Calculated properties

We ran r²SCAN+rVV10 shifted to the HSE06 gap on Tl₃NdBi₂S₆ (space group C2/m, no. 12) and found that its n (λ = 589 nm, E at 48° to a) is 3.83, its b-axis refractive index at 589 nm is 3.84 and its refractive index (589 nm, 30° from c) is 3.87.

When Ca5Bi3F (space group I4/mcm) is calculated with r²SCAN+rVV10 shifted to the HSE06 gap, the refractive index perpendicular to the c axis at 589 nm is 4.03 and the refractive index at 589 nm for light polarized along c is 3.97.

When C₁₂H₂₆Cl₂N₂O₄Pd (space group P1̄, no. 2) is calculated with r²SCAN+rVV10 shifted to the HSE06 gap, the refractive index (589 nm, 33° from c) is 1.64, the n (λ = 589 nm, E at 29° to a) is 1.73 and the index of refraction at 589 nm along a principal axis tilted 36° from b is 1.74.

We ran r²SCAN+rVV10 shifted to the HSE06 gap on CsKAs2P (space group Fmmm) and found that its refractive index n along [100] at λ = 589 nm is 2.37, its b-axis refractive index at 589 nm is 2.08 and its refractive index at 589 nm for light polarized along c is 0.93.